Computed values

* wurtzite AlN (P63mc), Ti on Al's site next to Zr on Al's site: HSE06 (remark: shallow levels aren't counted) most positive stable net charge 2 e, most negative stable charge state -2 e
* ZrSiO4 (I41/amd), Al on Si's site next to interstitial H: HSE06 (remark: shallow levels aren't counted) most positive stable net charge 1 e, most negative stable charge state -2 e
* sinoite (Si2N2O), O on the N site next to a H interstitial: HSE06 (remark: O_N–H_i(+2) is lower with its parts further apart; shallow levels aren't counted) most positive stable net charge 2 e
* alpha-quartz SiO2, Si vacancy next to a H interstitial: HSE06 (remark: shallow levels aren't counted) most positive stable net charge 1 e